Computed values

## Rb2LiBi in Cmcm, +1% biaxial strain in the (001) plane
LDA results
volume: 38.1 Å³/atom

## rhombohedral RuZn3Zr2 in R-3m
r2SCAN results
states at the Fermi level: 0.55 per eV per atom

## monoclinic C4H6CoO6 in P21/c
r²SCAN+U+rVV10 results
mean phonon frequency (Co): 213 cm-1
mean phonon frequency (H): 1694 cm-1
mean phonon frequency (C): 897 cm-1
mean phonon frequency (O): 511 cm-1

## I4/mmm CaO2(001) on P42/mnm MgF2(100)
r²SCAN+rVV10 results
work of separation: 0.25 J/m²
shortest distance across: 2.52 Å
interface dipole: -0.08 eV

## hexagonal Al2CaCu4Hf in P-6m2
r2SCAN results
colour CIELAB (L*): 75
colour CIELAB (a*): 0.00
colour CIELAB (b*): 0.00
colour CIELAB (C*): 0.00

## monoclinic Sc2Te4Ti in C2/m
r²SCAN+rVV10 results
distance to the next valence band of its spin: 0.17 eV

## tetragonal GaIn3 in P4/mmm
r2SCAN results
mean Bader basin volume (In): 25.2 Å³
mean Bader basin volume (Ga): 21.4 Å³

## hexagonal AgSn3Zr5(10-10) slab in P63/mcm, Sn termination above Zr
r2SCAN results
work function: 4.19 eV

## Sb4Te2S in R-3m
rVV10 results
formation energy: -0.15 eV/atom

## orthorhombic In5Pd6Y in Cmmm
r2SCAN results
electrons per atom (filled shells, Y 4d): 2.0
band centre from the Fermi level (filled shells, Y 4d): -3.08 eV
electrons per atom (filled shells, Pd 4d): 9.4
band centre from the Fermi level (filled shells, Pd 4d): -3.33 eV
electrons per atom (filled shells, In 5s): 1.0
band centre from the Fermi level (filled shells, In 5s): -6.56 eV

## hexagonal Al2MnZr6 in P-62m
r2SCAN results
largest spin moment within a sphere: 2.85 μB

## trigonal CeLi3Sb2 in P-3m1, 300 K
r2SCAN results
frequency below which heat is carried in 100 nm grains (50%): 55 cm-1
frequency below which heat is carried in 100 nm grains (90%): 100 cm-1